DFT results

Within GGA-PBEsol, V3Cr4 in R3m is found to have a mean density of states in a window of roughly ±0.4 eV centred on E_F of 0.828 states/eV per atom.
Within HSE06 hybrid DFT, a neutral O interstitial defect in ScPd6Sn2 in P-62m, No. 189 (supercell of 27 atoms) is found to have a mean density of states in a window of roughly ±0.4 eV centred on E_F of 0.259 states/eV per atom.
Within SCAN, Sr2Au4InSi3 in P-4m2 is found to have a mean density of states in a window of roughly ±0.4 eV centred on E_F of 0.367 states/eV per atom.
A Cu-for-Pt substitution in PtPdSn4 in P4/mmm, No. 123 (1 out of 4) was studied in r2SCAN meta-GGA, where its mean density of states in a window of roughly ±0.4 eV centred on E_F equals 0.347 states/eV per atom.
Within DFT-LDA, Y2IrPt3Al4 in P-4m2 is found to have a mean density of states in a window of roughly ±0.4 eV centred on E_F of 0.550 states/eV per atom.
Within r2SCAN meta-GGA, a Ga-for-Al substitution (next to 10 Al and 3 Co) in Co2Al5 in P6_3/mmc, No. 194 (1 out of 20) is found to have a mean density of states in a window of roughly ±0.4 eV centred on E_F of 0.254 states/eV per atom.
Within GGA-PBEsol, ordered SnMoS0.5Se3.5 in P3m1, No. 156 (in the Ti2Mo2SSe7 lattice) is found to have a mean density of states in a window of roughly ±0.4 eV centred on E_F of 0.340 states/eV per atom.
Within DFT-LDA, TiNbC in Cm, No. 8 is found to have a mean density of states in a window of roughly ±0.4 eV centred on E_F of 0.735 states/eV per atom.
Within WC, BaCuAgVS4 in C2 is found to have a mean density of states in a window of roughly ±0.4 eV centred on E_F of 0.314 states/eV per atom, a spin polarization around the Fermi energy of 94.05 % and a maximum site-projected spin moment of 1.095 Bohr magnetons.
Within HSEsol, Ir4Ni4Pd in I4/mmm, No. 139 is found to have a mean density of states in a window of roughly ±0.4 eV centred on E_F of 0.524 states/eV per atom, a spin polarization around the Fermi energy of -1.42 %, a maximum site-projected spin moment of 1.042 Bohr magnetons and a mixing enthalpy with respect to I4/mmm Ir4Ni5 and I4/mmm Ir4Pd5 of -108.4 meV/atom.
MgMoSe4 in C2/c, No. 15 was studied in DFT-LDA, where its mean density of states in a window of roughly ±0.4 eV centred on E_F equals 0.388 states/eV per atom.
Within r2SCAN meta-GGA, a neutral Nb vacancy (next to 8 Nb) in Nb3Mo in Fm-3m, No. 225 (supercell of 32 atoms) is found to have a mean density of states in a window of roughly ±0.4 eV centred on E_F of 1.043 states/eV per atom.
V2S5 in P21/m was studied in r2SCAN+D3(BJ), where its mean density of states in a window of roughly ±0.4 eV centred on E_F equals 0.173 states/eV per atom.
Within DFT-LDA, Pt5SSe8Te in P3m1 is found to have a mean density of states in a window of roughly ±0.4 eV centred on E_F of 0.295 states/eV per atom.
Within HSE03, Mn2B in I4/mcm is found to have a mean density of states in a window of roughly ±0.4 eV centred on E_F of 0.618 states/eV per atom.
Ni6In2Sn4BiSb in P1, No. 1 was studied in GGA-PBEsol, where its mean density of states in a window of roughly ±0.4 eV centred on E_F equals 0.463 states/eV per atom.
Sr4PdCuZn2 in P-6m2, No. 187 was studied in r2SCAN meta-GGA, where its mean density of states in a window of roughly ±0.4 eV centred on E_F equals 0.672 states/eV per atom.
Within GGA-PBEsol, ordered Co2FeSi0.75Ge0.25 in P4/mmm, No. 123 (remark: doubtful: the cells may differ in a second way, such as a distortion that only some of them made, so their differences needn't come from the stated change) is found to have a mean density of states in a window of roughly ±0.4 eV centred on E_F of 0.763 states/eV per atom, a spin polarization around the Fermi energy of -45.66 % and a mixing enthalpy with respect to Pm-3m Co2FeSi and Pm-3m Co2FeGe of -7.211 meV/atom.
In4AuSb4As in Imm2, No. 44 was studied in GGA-PBEsol, where its mean density of states in a window of roughly ±0.4 eV centred on E_F equals 0.405 states/eV per atom, its Hill-averaged shear modulus G_H equals 8.32 GPa, its aggregate Young's modulus Y (VRH) equals 23.59 GPa, its ω_max(Γ) of the simulation cell equals 208.1 cm^-1, its mixing enthalpy with respect to Imm2 In4AuSb5 and Imm2 In4AuAs5 equals 14.64 meV/atom and its Hill-averaged Poisson ratio equals 0.418.
Within GGA-PBEsol, Ga substituting for Al in La3Al2 in P4/mbm (12.5% Ga) is found to have a mean density of states in a window of roughly ±0.4 eV centred on E_F of 1.282 states/eV per atom.
Mn3Co in Pm-3m was studied in TM (remark: doubtful), where its mean density of states in a window of roughly ±0.4 eV centred on E_F equals 1.367 states/eV per atom.
A neutral N vacancy (site 1 of 4) in Zr8CN7 in P4/mmm (32-atom cell) was studied in HSE06 hybrid DFT, where its mean density of states in a window of roughly ±0.4 eV centred on E_F equals 0.288 states/eV per atom.
Neutral antisite S on the Pd sublattice in VPdS2 in P-6m2, No. 187 (supercell of 36 atoms) was studied in HSE06 hybrid DFT, where its mean density of states in a window of roughly ±0.4 eV centred on E_F equals 0.372 states/eV per atom.
A neutral S vacancy (site 5 of 6) in Sn4S6SeTe in P3m1 (36-atom cell) was studied in r2SCAN+D3(BJ), where its mean density of states in a window of roughly ±0.4 eV centred on E_F equals 0.143 states/eV per atom.